Computed values

Compound, Symmetry, Case, Theory, Remark, Result, experimental value
Co₂Zn, C2/m, -, r2SCAN, -, unscreened plasma frequency 5.46 eV; rms band velocity at the Fermi level 5.96 ×10⁵ m/s; electrical resistivity times electron MFP 12.8 ×10⁻¹⁶ Ω m²; smallest principal plasma frequency 4.91 eV; largest principal plasma frequency 5.94 eV; ρλ product along the best axis 11.5 ×10⁻¹⁶ Ω m², -
CaCrB₃O₇, Cmme, -, r²SCAN+U and HSE06, -, electronic dielectric constant 3.36; ionic part of the relative permittivity 7.74; RI 1.83; Δn 0.126; optical reflectivity at photon energies below E_g 0.086; electronic polarizability α_e 11.0 Å³ per formula unit, -
SrCa4InAl5, P-6m2, -, r2SCAN, -, rigidity modulus 24.3 GPa; elastic modulus 61.1 GPa; Poisson's ratio 0.26; density ρ 2.85 g/cm3; bulk modulus (K) 41.7 GPa; A^U 0.26, -
boron thiophosphate, I222, free holes, r²SCAN + spin-orbit coupling, -, (S²σ/τ)_max at room temperature 14 ×10¹⁰ W/(m K² s); (S²σ/τ)_max at T = 600 K 29 ×10¹⁰ W/(m K² s); (S²σ/τ)_max at T = 900 K 40 ×10¹⁰ W/(m K² s), -
Cs₃RuCl₆, C2/m, -, r²SCAN+rVV10, -, magnetic moment per atom 0.10 Bohr magnetons per atom, -
rhombohedral antimony tritelluride, -, "Se_Sb, substituted fraction x = 1/14", r²SCAN+D3(BJ), -, energy of substitution 1.23 eV, -
MgBe₂S₃, Cc, for T = 600 K, r2SCAN, -, lattice thermal conductivity along the a axis within a single 100 nm grain 6.3 W/m·K; intragrain lattice thermal conductivity along b for a grain size of 100 nm 6.1 W/m·K; lattice thermal conductivity along the c axis within a single 100 nm grain 6.3 W/m·K, -
BaYAuSe₃, C2/m, -, HSE06, -, calculated lowest direct bandgap 2.50 eV; calculated SOC-corrected band gap 2.43 eV, -
ScZrCu₄Al₂, P4/mmm, -, r2SCAN, -, unscreened plasma frequency 4.66 eV; rms band velocity at the Fermi level 7.49 ×10⁵ m/s; electrical resistivity times electron MFP 17.4 ×10⁻¹⁶ Ω m²; smallest principal plasma frequency 4.64 eV; largest principal plasma frequency 4.66 eV; ρλ product along the best axis 17.4 ×10⁻¹⁶ Ω m², -
indium gallium zinc oxide, R3m, Sr_In, DD-RSH-CAM, further charges may be stable, acceptor ionization energy (-/0) 1.66 eV; (-/0) defect level below the bottom of the conduction band 2.81 eV, -
amorphous Si56La30Mg8K6 oxide, -, -, r²SCAN+rVV10, a learned potential made the glass; this method failed its lab check; its conductivities tend to be low, κ_AF(600 K) 0.738 W/m·K, -
Mo₆GaAl, Pm3̄, -, r2SCAN, -, average QTAIM atomic volume of Mo 16.4 Å^3; average QTAIM atomic volume of Ga 13.7 Å^3; average QTAIM atomic volume of Al 8.5 Å^3, -
Ti3O5, C2/m, -, r²SCAN+U, -, E_hull 24 meV/atom; density ρ 4.13 g/cm3, "density 4.24 g/cm³ (monoclinic, theoretical density)"
ScSbTe, P4/nmm, -, r2SCAN, -, magnetic moment per atom 0.00 Bohr magnetons per atom, -
Ta₄AlGe, P4/mcc, -, r2SCAN, -, absorptive part of the interband relative permittivity at 0.5 eV 46; absorptive part of the interband relative permittivity at 0.75 eV 29; absorptive part of the interband relative permittivity at 1 eV 23; absorptive part of the interband relative permittivity at 1.25 eV 21; absorptive part of the interband relative permittivity at 1.5 eV 26; absorptive part of the interband relative permittivity at 2 eV 23, -
Zr3Pd5, P4/mmm, -, PET-OMAD-S (machine-learned potential), -, mean atomic volume 17.1 Å³/atom, -
MnPtCl₆, C2, -, HSE06, -, max. abs. magnetic moment per Mn atom (within atomic spheres) 4.48 μ_B, -
Co₃Ir, P6̄m2, -, r2SCAN, -, density of states at the Fermi energy 0.82 per eV per atom, -
HfVB₄, Immm, -, r2SCAN, -, "absorption cross section per particle volume (C_abs/V) for a small sphere immersed in water, 400 to 700 nm 15 μm²/μm³; absorption cross section per particle volume (C_abs/V) for a small sphere immersed in water, 700 to 1350 nm 5.7 μm²/μm³", -
epsilon-InSe, P-6m2, "In vacancy, site 2h at 1/3 2/3 0.42, in the growth that favours it most", r²SCAN+rVV10 with HSE06 band edges, further charges may be stable, "E_f(q = +1, E_F = E_VBM) 2.84 eV; E_f(q = 0, E_F = E_VBM) 2.25 eV; E_f(q = -1, E_F = E_VBM) 2.29 eV; E_f(q = -2, E_F = E_VBM) 4.03 eV", -
La3SmN4, P2/c, -, r2SCAN, -, average electron effective mass 0.31 m_e, -
Rb₂PuAs₂O₆, C2/m, -, HSE06, -, calculated lowest direct bandgap 2.83 eV, -
Ge5S4Te, I-4m2, -, r2SCAN, -, minimum optical phonon frequency ω_min at the Γ point (imaginary modes negative) -107.4 cm^-1, -
B-tantalum(V) oxide, C2/c, Wᵢ, r²SCAN with HSE06 band edges, further charges may be stable, no. of unpaired e⁻ (charge +6) 0.00; no. of unpaired e⁻ (charge +5) 1; no. of unpaired e⁻ (charge +4) 0.00; no. of unpaired e⁻ (charge +2) 0.00; no. of unpaired e⁻ (charge +1) 1; no. of unpaired e⁻ (charge 0) 0.00, -
Ba₃CuV₄(PO₄)₈, P1, -, r²SCAN+U, -, density ρ 3.67 g/cm3; formation energy ΔE_cp relative to the most competing phases 25 meV/atom, -
ScPdAl, Pnma, -, r2SCAN, -, formation enthalpy -0.89 eV per atom, -
In₁₅B₂As₁₅S₆₂F₂, P1, -, r²SCAN+rVV10, -, mean atomic volume 24.6 Å³/atom, -
LiAlSi, F-43m, electrons, r²SCAN + spin-orbit coupling, "The undoped crystal's own electrons and holes change the coefficient by 10 μV/K or more up to 10¹⁹ per cm³ at 600 K and up to 10²⁰ at 900 K, and the second set's often at heavier doping and lower temperature too. Those values, of which some even have their sign reversed, hang on the gap, and on giving electrons and holes the same relaxation time. r2SCAN usually makes a gap too narrow. HSE06 gives these bands a gap of 0.47 eV", "Seebeck coefficient (1e+18 cm⁻³ doping, 900 K) 29 μV K⁻¹; Seebeck coefficient (1e+19 cm⁻³ doping, 900 K) -64 μV K⁻¹; Seebeck coefficient (1e+20 cm⁻³ doping, 900 K) -189 μV K⁻¹; Seebeck coefficient (1e+21 cm⁻³ doping, 900 K) -82 μV K⁻¹", -
Sc₃Co₂Pt, P4/mmm, -, r2SCAN, -, elastic constant C11 199 GPa; elastic constant C12 76.2 GPa; elastic constant C13 73.3 GPa; elastic constant C33 205 GPa; elastic constant C44 64.2 GPa; elastic constant C66 70.3 GPa, -
C8H7N3O3S, P-1, -, r²SCAN+rVV10 shifted to the HSE06 gap, -, static refractive index n(0) 1.86; electronic dielectric constant 3.45; index of refraction n for 589 nm light 1.94; long-wavelength birefringence 0.519; birefringence at a wavelength of 589 nm 0.622; ν_d 12, -
Zr₂Ni₂Sn (100), P4₂/mnm, slab thickness = 3.5 Å, HSEsol, -, vacuum work function 3.77 eV, -
TaMoSi₃C₅, P3m1, -, WC, doubtful: it includes the strain energy of another functional's geometry, formation enthalpy 0.02 eV per atom, -